DFT results

Within r²SCAN, magnesium aluminum titanium oxide (MgAl2TiO6) (R-3) is found to have a cell volume (hexagonal axes) of 2242 Å³, a number of formula units Z of 24 and a volume per atom of 9.340 Å³.
calcium zinc arsenide (Ca2ZnAs2) (Ibam) was studied in r²SCAN, where its cell volume equals 473.4 Å³ and its number of atoms in the cell equals 20.
Within GGA-PBEsol, MgIr4 (I4/m) is found to have a cell volume (10 atoms) of 142.5 Å³.
Within SevenNet-0 (machine-learned potential), magnesium cadmium calcium oxide (Mg2CdCaO4) (Cm) is found to have a cell volume (16 atoms) of 238.2 Å³.
intermetallic WCoPt2 (I4/mmm) was studied in revTPSS, where its cell volume equals 111.0 Å³ and its number of atoms in the cell equals 8.
Within r2SCAN+rVV10, vanadium(III) chloride (R-3c) is found to have a cell volume (hexagonal axes, Z = 6) of 497.5 Å³ and a volume per atom of 20.73 Å³.
chromium rhodium nitride (Cr2Rh2N) (R-3m) was studied in r²SCAN, where its cell volume (hexagonal axes) equals 172.7 Å³, its number of atoms in the cell equals 15 and its volume per atom equals 11.51 Å³.
Within r2SCAN+rVV10, Na2(HPO3F)2·5H2O (C2/c) is found to have a cell volume (116 atoms) of 1146 Å³.
Within r2SCAN+rVV10, Sr3Al (P4/mmm) is found to have a cell volume (4 atoms) of 170.5 Å³.
Within AM05, half-Heusler SnIrMn is found to have a cell volume (Z = 4) of 221.6 Å³ and a volume per atom of 18.47 Å³.
Sr6Te5Se (C2/m) was studied in MACE-MPA-0 (machine-learned potential), where its cell volume (Z = 2) equals 882.8 Å³ and its volume per atom equals 36.78 Å³.
Within r²SCAN, intermetallic NaMg3Tl3Pb (R-3m) is found to have a cell volume (hexagonal axes) of 591.4 Å³ and a number of atoms in the cell of 24.